crystal & symmetry & method & m$_{e}$* (DOS) [m_e] & effective density of states in the conduction band at 300 K [cm⁻³] & CB1–CB2 separation [eV] & m$_{h}$* [m_e] & m*$_{DOS}$,h [m_e] & VB effective density of states at 300 K [cm⁻³] \\
\hline
C4H12AgNS5 & Cc & r2SCAN+rVV10 & 5.1 & 2.9e+20 & 0.03 & 2.3 & 6.3 & 3.9e+20 \\